{"compound": "Li2SiO3 (dilithium metasilicate)", "space_group": "Cmc21, orthorhombic", "method": "GGA-PBEsol", "unit cell volume (Z = 4) [Å³]": 235.6, "volume per atom [Å³]": 9.816}
{"compound": "BaGa4Se7 (BGSe)", "space_group": "Pc, monoclinic", "method": "r2SCAN+rVV10", "unit cell volume (Z = 2) [Å³]": 628.6}